DFT results

compound	space group	functional	calculated band gap [eV]
Mo4AuGeC2	P-6m2	r2SCAN+SOC	0.00